First-principles data

Ba0.5Ca0.5Zr0.75Ti0.25O3/LaxY1−xLuO3 (x = 0.5) interface, strained to PrScO3 (001)
functional: a dielectric-dependent hybrid + spin-orbit coupling
hole barrier from the first layer into the second: -0.602 eV
theoretical first layer's gap: 4.593 eV
theoretical second layer's gap: 6.447 eV

Ti5TaIr6 (Immm)
functional: r2SCAN meta-GGA
interband ε2 (0.5 eV): 42
interband ε2 (0.75 eV): 25
interband ε2 (1 eV): 34
interband ε2 (1.25 eV): 28
interband ε2 (1.5 eV): 28
interband ε2 (2 eV): 32